When C₂HfNb [Fd-3m] is calculated with PBE, the volume of the conventional unit cell (64 atoms) is 759.0 Å³.